Calculated properties

Au<sub>2</sub>RhZn<sub>4</sub> in I4/mmm, no. 139 / OFR2 / unit cell volume: 221.0 Å³ / number of atoms in the cell: 14
CdTe<sub>4</sub>Zn<sub>3</sub> in Pm-3m, no. 221 / PET-OMAD-S (machine-learned potential) / unit cell volume: 191.0 Å³ / number of formula units Z: 1
Ba2YAu5S6 in C2/m / DFT-PBEsol / unit cell volume (Z = 2): 621.5 Å³ / volume per atom: 22.20 Å³
N<sub>3</sub>NbRuZr in P6<sub>3</sub>22, no. 182 / DFT-PBEsol / unit cell volume (Z = 2): 128.8 Å³ / volume per atom: 10.74 Å³
Si<sub>4</sub>Ta<sub>3</sub>V in Pmmm, no. 47 / PET-OMat-S (machine-learned potential) / unit cell volume (8 atoms): 122.6 Å³ / volume per atom: 15.32 Å³
Mg<sub>4</sub>O<sub>16</sub>TeW<sub>3</sub> in C2, no. 5 / PET-OMat-S+D3(BJ) (machine-learned potential) / unit cell volume (48 atoms): 537.7 Å³
Ni5Cu2Be5Zn2 in Pmm2 / DFT-r2SCAN / unit cell volume (Z = 2): 273.0 Å³
Hf4N3O in Cmmm / MACE-MPA-0 (machine-learned potential) / unit cell volume (Z = 2): 188.2 Å³
AuCaInPt in R3m, no. 160 / DFT-r2SCAN / unit cell volume (hexagonal axes): 264.7 Å³ / number of formula units Z: 3
As<sub>2</sub>B<sub>4</sub>NP in Pm, no. 6 / DFT-PBEsol / unit cell volume (Z = 1): 87.57 Å³
TaHf2Mo3Al2 in C2 / DFT-PBEsol / unit cell volume: 268.1 Å³ / number of formula units Z: 2 / volume per atom: 16.76 Å³
luzonite-type Ga<sub>3</sub>InP<sub>4</sub> in P-43m, no. 215 / GFN1-xTB (tight binding) / unit cell volume: 185.1 Å³ / number of formula units Z: 1
NiRh<sub>2</sub>S<sub>4</sub> in Fd-3m, no. 227 / DFT (LDA) / unit cell volume (Z = 8): 870.8 Å³
SnO2 in Pbca / DFT-PBEsol / unit cell volume: 305.5 Å³ / number of formula units Z: 8
C<sub>2</sub>SiZr in P6<sub>3</sub>mc, no. 186 / PET-OMAD-S (machine-learned potential) / unit cell volume (8 atoms): 105.9 Å³ / volume per atom: 13.24 Å³
NaW2O6F in Cc / DFT-r2SCAN / unit cell volume: 543.2 Å³ / number of atoms in the cell: 40
spinel CdLu<sub>2</sub>S<sub>4</sub> / DFT-PBEsol / unit cell volume (56 atoms): 1315 Å³
Al<sub>3</sub>FeRb<sub>2</sub> in P4/nmm, no. 129 / DFT-r2SCAN / unit cell volume: 419.3 Å³ / number of atoms in the cell: 12 / volume per atom: 34.94 Å³
Al<sub>8</sub>Co<sub>3</sub>Ir<sub>5</sub> in Pmmm, no. 47 / DFT-PBEsol / unit cell volume (16 atoms): 202.1 Å³ / volume per atom: 12.63 Å³
B2 YZn in Pm-3m, no. 221 / DFT-PBEsol / unit cell volume (2 atoms): 43.67 Å³
BiCZr<sub>2</sub> in P6<sub>3</sub>/mmc, no. 194 / DFT-r2SCAN / unit cell volume (Z = 2): 150.6 Å³ / volume per atom: 18.82 Å³
CdNi in P4/mmm, no. 123 / DFT-r2SCAN / unit cell volume (Z = 1): 29.30 Å³
Al<sub>2</sub>AuCaPd in Fmm2, no. 42 / DFT-r2SCAN / unit cell volume: 392.4 Å³ / number of atoms in the cell: 20
ordered AcOBr<sub>0.75</sub>Cl<sub>0.25</sub> in I4mm, no. 107 / DFT-PBEsol / unit cell volume: 530.5 Å³ / number of atoms in the cell: 24